{"compound": "cubic GaSb", "system": "(110) facet, 13.2 Å thick film", "method": "PBE+rVV10L", "remark": "doubtful: it includes the strain energy of another functional's geometry", "surface energy γ [J/m²]": 0.58}
{"compound": "LiOs", "space_group": "#187", "system": "(0001) facet", "method": "GGA-PBE", "surface energy γ [J/m²]": 1.08}
{"compound": "PdB", "space_group": "#194", "system": "(10-11) facet", "method": "r²SCAN", "surface energy γ [J/m²]": 1.42}
{"compound": "CaF2-type NiSi2", "system": "(111) facet, 6.2 Å thick film", "method": "GGA-PBEsol", "surface energy γ [J/m²]": 1.26}